Simulation summary

At the DFT-PBE level, GaAlSb2 (space group Cm) shows a volume of the conventional unit cell of 482.1 Å³ and a number of formula units Z of 4.